r²SCAN with spin–orbit coupling gives free holes in SnCs2Se3 (space group C2/m) a thermoelectric power (TEP) at room temperature with doping of 1e+18 per cubic centimetre of 684 uV/K, a thermoelectric power (TEP) at room temperature with doping of 1e+19 per cubic centimetre of 486 uV/K, a thermoelectric power (TEP) at room temperature with doping of 1e+20 per cubic centimetre of 289 uV/K and a thermoelectric power (TEP) at room temperature with doping of 1e+21 per cubic centimetre of 100 uV/K. HSE06 with spin–orbit coupling predicts that holes in Ga2Te5 (space group I4/m) has a thermoelectric power (TEP) at room temperature with doping of 1e+18 per cubic centimetre of 624 uV/K, a thermoelectric power (TEP) at room temperature with doping of 1e+19 per cubic centimetre of 426 uV/K, a thermoelectric power (TEP) at room temperature with doping of 1e+20 per cubic centimetre of 228 uV/K and a thermoelectric power (TEP) at room temperature with doping of 1e+21 per cubic centimetre of 55 uV/K. HSE06 with spin–orbit coupling gives free holes in CaHfB2O6 (space group R-3) a thermoelectric power (TEP) at room temperature with doping of 1e+18 per cubic centimetre of 699 uV/K, a thermoelectric power (TEP) at room temperature with doping of 1e+19 per cubic centimetre of 501 uV/K, a thermoelectric power (TEP) at room temperature with doping of 1e+20 per cubic centimetre of 307 uV/K and a thermoelectric power (TEP) at room temperature with doping of 1e+21 per cubic centimetre of 139 uV/K. HSE06 with spin–orbit coupling gives electrons in Ba2LaTaO6 (space group C2/m) a thermoelectric power (TEP) at room temperature with doping of 1e+18 per cubic centimetre of -578 uV/K, a thermoelectric power (TEP) at room temperature with doping of 1e+19 per cubic centimetre of -380 uV/K, a thermoelectric power (TEP) at room temperature with doping of 1e+20 per cubic centimetre of -190 uV/K and a thermoelectric power (TEP) at room temperature with doping of 1e+21 per cubic centimetre of -66 uV/K. r²SCAN with spin–orbit coupling gives negative charge carriers (e⁻) in Al2Ca5P6 (space group Pbam) (remark: The undoped crystal's own electrons and holes change the coefficient by 10 μV/K or more up to 10¹⁹ per cm³ at 900 K, and the second set's often at heavier doping and lower temperature too. Those values hang on the gap, and on giving electrons and holes the same relaxation time. r2SCAN usually makes a gap too narrow. HSE06 gives these bands a gap of 1.19 eV) a thermoelectric power (TEP) at room temperature with doping of 1e+18 per cubic centimetre of -471 uV/K, a thermoelectric power (TEP) at room temperature with doping of 1e+19 per cubic centimetre of -278 uV/K, a thermoelectric power (TEP) at room temperature with doping of 1e+20 per cubic centimetre of -118 uV/K and a thermoelectric power (TEP) at room temperature with doping of 1e+21 per cubic centimetre of -12 uV/K. r²SCAN with spin–orbit coupling predicts that negative charge carriers (e⁻) in La3Si3Cl2 (space group C2/m) (remark: The undoped crystal's own electrons and holes change the coefficient by 10 μV/K or more up to 10²¹ per cm³ at 300 K, up to 10²¹ at 600 K and up to 10²¹ at 900 K, and the second set's often at heavier doping and lower temperature too. Those values hang on the overlap, and on giving electrons and holes the same relaxation time. r2SCAN can close a real gap. HSE06 gives these bands no gap) has a thermoelectric power (TEP) at room temperature with doping of 1e+18 per cubic centimetre of -6 uV/K, a thermoelectric power (TEP) at room temperature with doping of 1e+19 per cubic centimetre of -6 uV/K, a thermoelectric power (TEP) at room temperature with doping of 1e+20 per cubic centimetre of -6 uV/K and a thermoelectric power (TEP) at room temperature with doping of 1e+21 per cubic centimetre of -5 uV/K. r²SCAN with spin–orbit coupling predicts that negative charge carriers (e⁻) in Hg3Cs2Ge2S8 (space group P-1) has a thermoelectric power (TEP) at room temperature with doping of 1e+18 per cubic centimetre of -371 uV/K, a thermoelectric power (TEP) at room temperature with doping of 1e+19 per cubic centimetre of -184 uV/K, a thermoelectric power (TEP) at room temperature with doping of 1e+20 per cubic centimetre of -63 uV/K and a thermoelectric power (TEP) at room temperature with doping of 1e+21 per cubic centimetre of -27 uV/K. r²SCAN with spin–orbit coupling gives free holes in CrLa6O12 (space group R-3) (remark: The undoped crystal's own electrons and holes change the coefficient by 10 μV/K or more up to 10¹⁹ per cm³ at 900 K, and the second set's often at heavier doping and lower temperature too. Those values hang on the gap, and on giving electrons and holes the same relaxation time. r2SCAN usually makes a gap too narrow. HSE06 gives these bands a gap of 2.03 eV; The holes are so heavy that they may hop rather than move in bands, which the calculation assumes) a thermoelectric power (TEP) at room temperature with doping of 1e+18 per cubic centimetre of 766 uV/K, a thermoelectric power (TEP) at room temperature with doping of 1e+19 per cubic centimetre of 568 uV/K, a thermoelectric power (TEP) at room temperature with doping of 1e+20 per cubic centimetre of 370 uV/K and a thermoelectric power (TEP) at room temperature with doping of 1e+21 per cubic centimetre of 179 uV/K. r²SCAN with spin–orbit coupling predicts that negative charge carriers (e⁻) in BaTi2O5 (barium dititanate) (space group Pnma) has a thermoelectric power (TEP) at room temperature with doping of 1e+18 per cubic centimetre of -613 uV/K, a thermoelectric power (TEP) at room temperature with doping of 1e+19 per cubic centimetre of -415 uV/K, a thermoelectric power (TEP) at room temperature with doping of 1e+20 per cubic centimetre of -224 uV/K and a thermoelectric power (TEP) at room temperature with doping of 1e+21 per cubic centimetre of -69 uV/K. HSE06 with spin–orbit coupling gives free holes in La4As2O4S5 (space group P1) a thermoelectric power (TEP) at room temperature with doping of 1e+18 per cubic centimetre of 664 uV/K, a thermoelectric power (TEP) at room temperature with doping of 1e+19 per cubic centimetre of 466 uV/K, a thermoelectric power (TEP) at room temperature with doping of 1e+20 per cubic centimetre of 267 uV/K and a thermoelectric power (TEP) at room temperature with doping of 1e+21 per cubic centimetre of 70 uV/K. HSE06 with spin–orbit coupling gives holes in BaAgBiSe3 (space group P21/m) a thermoelectric power (TEP) at room temperature with doping of 1e+18 per cubic centimetre of 594 uV/K, a thermoelectric power (TEP) at room temperature with doping of 1e+19 per cubic centimetre of 396 uV/K, a thermoelectric power (TEP) at room temperature with doping of 1e+20 per cubic centimetre of 200 uV/K and a thermoelectric power (TEP) at room temperature with doping of 1e+21 per cubic centimetre of 19 uV/K. r²SCAN with spin–orbit coupling predicts that holes in MgS (space group R3m) has a thermoelectric power (TEP) at room temperature with doping of 1e+18 per cubic centimetre of 640 uV/K, a thermoelectric power (TEP) at room temperature with doping of 1e+19 per cubic centimetre of 443 uV/K, a thermoelectric power (TEP) at room temperature with doping of 1e+20 per cubic centimetre of 256 uV/K and a thermoelectric power (TEP) at room temperature with doping of 1e+21 per cubic centimetre of 120 uV/K. r²SCAN with spin–orbit coupling predicts that negative charge carriers (e⁻) in SnZnYb (space group P63mc) (remark: The undoped crystal's own electrons and holes change the coefficient by 10 μV/K or more up to 10²¹ per cm³ at 300 K, up to 10²¹ at 600 K and up to 10²¹ at 900 K, and the second set's often at heavier doping and lower temperature too. Those values hang on the overlap, and on giving electrons and holes the same relaxation time. r2SCAN can close a real gap) has a thermoelectric power (TEP) at room temperature with doping of 1e+18 per cubic centimetre of -58 uV/K, a thermoelectric power (TEP) at room temperature with doping of 1e+19 per cubic centimetre of -57 uV/K, a thermoelectric power (TEP) at room temperature with doping of 1e+20 per cubic centimetre of -56 uV/K and a thermoelectric power (TEP) at room temperature with doping of 1e+21 per cubic centimetre of -44 uV/K. r²SCAN with spin–orbit coupling gives holes in ScHCl (space group R-3m) (remark: The undoped crystal's own electrons and holes change the coefficient by 10 μV/K or more up to 10²⁰ per cm³ at 300 K, up to 10²¹ at 600 K and up to 10²¹ at 900 K, and the second set's often at heavier doping and lower temperature too. Those values, of which some even have their sign reversed, hang on the overlap, and on giving electrons and holes the same relaxation time. r2SCAN can close a real gap. HSE06 gives these bands no gap) a thermoelectric power (TEP) at room temperature with doping of 1e+18 per cubic centimetre of -31 uV/K, a thermoelectric power (TEP) at room temperature with doping of 1e+19 per cubic centimetre of -31 uV/K, a thermoelectric power (TEP) at room temperature with doping of 1e+20 per cubic centimetre of -30 uV/K and a thermoelectric power (TEP) at room temperature with doping of 1e+21 per cubic centimetre of 9 uV/K. HSE06 with spin–orbit coupling predicts that negative charge carriers (e⁻) in CdO (cadmium oxide) (space group P3m1) has a thermoelectric power (TEP) at room temperature with doping of 1e+18 per cubic centimetre of -262 uV/K, a thermoelectric power (TEP) at room temperature with doping of 1e+19 per cubic centimetre of -99 uV/K and a thermoelectric power (TEP) at room temperature with doping of 1e+20 per cubic centimetre of -29 uV/K. r²SCAN with spin–orbit coupling gives electrons in Ba3Bi2O6 (space group P-1) a thermoelectric power (TEP) at room temperature with doping of 1e+18 per cubic centimetre of -661 uV/K, a thermoelectric power (TEP) at room temperature with doping of 1e+19 per cubic centimetre of -462 uV/K, a thermoelectric power (TEP) at room temperature with doping of 1e+20 per cubic centimetre of -263 uV/K and a thermoelectric power (TEP) at room temperature with doping of 1e+21 per cubic centimetre of -53 uV/K.